GGA-PBEsol run on Fe2NiAs in I-4, No. 82 finished: unit cell volume (32 atoms) = 374.4 Å³, volume per atom = 11.70 Å³